First-principles data

SrSeO3 (No. 14), Cl-for-O substitution (Cl(O)), Wyckoff position 4e at (0.35, -0.06, 0.77)
functional: HSE06
(1+/0) charge transition level above the VBM: 2.51 eV
(1+/0) charge transition level below the CBM: 3.37 eV
(0/1−) charge transition level above the VBM: 3.02 eV
(0/1−) charge transition level below the CBM: 2.87 eV

Ruddlesden–Popper Sr3Ti2O7 (I4/mmm), interstitial Ti
functional: r2SCAN with HSE06 band edges
remark: further charges may be stable
(4+/3+) charge transition level above the VBM: 3.42 eV
(4+/3+) charge transition level below the CBM: 0.02 eV
(3+/2+) charge transition level above the VBM: 3.43 eV
(3+/2+) charge transition level below the CBM: 0.01 eV
(2+/1+) charge transition level above the VBM: 3.43 eV
(2+/1+) charge transition level below the CBM: 0.00 eV